MgCu₂SiS₄ (space group #121) by GGA-PBEsol (remark: without LO-TO splitting) => highest-frequency Γ mode without LO–TO splitting 499 cm⁻¹
MoW₂Ru₃Ni₆ (space group #12) by GAM => theoretical E_g 0.00 eV
LaRh2Sn4 (space group Pnma) by r²SCAN => theoretical E_g 0.00 eV
Y₆Sb₃PSe₂ (space group #12) by r2SCAN+rVV10 => absorptive part of the interband relative permittivity at 0.5 eV 7.6, absorptive part of the interband relative permittivity at 0.75 eV 2.5, absorptive part of the interband relative permittivity at 1 eV 1.8, absorptive part of the interband relative permittivity at 1.25 eV 3.8, absorptive part of the interband relative permittivity at 1.5 eV 4.7, absorptive part of the interband relative permittivity at 2 eV 7.0